First-principles data

[r²SCAN] V4NiB4 in Immm: cell volume V (Z = 2) = 165.6 Å³, volume per atom = 9.200 Å³